First-principles data

orthorhombic LuCuPbSe3 (space group Cmcm, No. 63) by PET-OMat-S (machine-learned potential) -> volume of the unit cell (Z = 4) 571.9 Å³
tetragonal Y2Sc2Ga2O (space group I4/mmm, No. 139) by HSE06 -> volume of the unit cell 285.2 Å³, number of atoms in the cell 14
orthorhombic InAlAsBi (space group P222_1, No. 17) by PBEsol -> volume of the unit cell 238.2 Å³, number of atoms in the cell 8
AlGa3P3As (space group Cm) by r²SCAN -> volume of the unit cell 334.6 Å³, number of formula units Z 2
tetragonal Ba2Sr4PbFe4O10Cl6 (space group P4/mmm, No. 123) by r²SCAN+U -> volume of the unit cell (27 atoms) 498.4 Å³
monoclinic Li2InGaSe2Te2 (space group C2, No. 5) by PBEsol -> volume of the unit cell 439.0 Å³, number of atoms in the cell 16
cubic CsAu (space group Fm-3m, No. 225) by PBE -> volume of the unit cell 410.2 Å³, number of formula units Z 4, volume per atom 51.28 Å³
orthorhombic Lu4HfO8 (space group Cmc2_1, No. 36) by PBE0 -> volume of the unit cell (52 atoms) 797.2 Å³
Lu2N (space group R-3m) by r²SCAN -> volume of the unit cell (hexagonal axes) 166.5 Å³, number of formula units Z 3
tetragonal LaY2In (space group P4/mmm, No. 123) by vdW-DF -> volume of the unit cell 128.0 Å³, number of formula units Z 1
Cd2Zn2Se3Te (space group C2) by PET-MAD-S 1.6 (machine-learned potential) -> volume of the unit cell 432.3 Å³, number of atoms in the cell 16, volume per atom 27.02 Å³
tetragonal Ta2Al3 (space group P4/m, No. 83) by PET-OMat-S (machine-learned potential) -> volume of the unit cell (Z = 2) 164.8 Å³
monoclinic Al4Ta3NbO16 (space group C2, No. 5) by MACE-MPA-0 (machine-learned potential) -> volume of the unit cell 501.2 Å³, number of formula units Z 2, volume per atom 10.44 Å³
monoclinic Sr2La2Mg2TaSbO12 (space group P2_1, No. 4) by HSE06 -> volume of the unit cell (40 atoms) 506.4 Å³
AlTaO4 (space group Cmc21) by PET-MAD-S 1.6 (machine-learned potential) (remark: doubtful: it relaxed to a cell whose proportions differ from the given one's by over 8%) -> volume of the unit cell 269.3 Å³, number of atoms in the cell 24, volume per atom 11.22 Å³
tetragonal La2Pd4ZnGe3 (space group P-4m2, No. 115) by r²SCAN -> volume of the unit cell (10 atoms) 193.7 Å³
Ba4N2HI (space group R-3m) by LDA -> volume of the unit cell (hexagonal axes) 618.8 Å³, number of atoms in the cell 24
Pb3InTe4 (space group Pm-3m) by r²SCAN -> volume of the unit cell (Z = 1) 271.6 Å³, volume per atom 33.95 Å³
tetragonal InGaAl2Sb4 (space group P-4m2, No. 115) by r²SCAN+D4 -> volume of the unit cell (8 atoms) 242.9 Å³
orthorhombic LaPd4Pt (space group Cmmm, No. 65) by r²SCAN -> volume of the unit cell 221.4 Å³, number of formula units Z 2
hexagonal HfV2B6 (space group P6/mmm, No. 191) by r²SCAN -> volume of the unit cell 76.79 Å³, number of formula units Z 1
Cd7Se5Te2 (space group R-3m) by r²SCAN -> volume of the unit cell (hexagonal axes, Z = 3) 1025 Å³
triclinic C12H18N8O2 (space group P-1, No. 2) by r²SCAN+rVV10 -> volume of the unit cell 358.8 Å³, number of atoms in the cell 40
trigonal Ga2AlSbAs2 (space group P3m1, No. 156) by MACE-MPA-0 (machine-learned potential) -> volume of the unit cell 154.6 Å³, number of formula units Z 1, volume per atom 25.76 Å³